Computed values

According to r2SCAN meta-GGA, GaSbO4 in P21/c has a static k value of 12.

At the r2SCAN+rVV10 level, KReOBr4 in C2/m shows a nearest-neighbour Re–O distance of 1.88 Å, a nearest-neighbour Re–Br distance of 2.50 Å and a nearest-neighbour K–Br distance of 3.26 Å.